vdW-DF3-opt1 predicts that SrGaAlS4 in P4/nbm, no. 125 has a conduction-band effective mass of 0.37 mₑ.
r²SCAN+U gives LaCoAsO6 in C2, no. 5 a conduction-band effective mass of 11.00 mₑ.
r²SCAN+D3(BJ) gives TeP2O6F2 in P-3, no. 147 a conduction-band effective mass of 1.18 mₑ.
r²SCAN+D3(BJ) gives LiO2Cl in P42/ncm a conduction-band effective mass of 1.10 mₑ.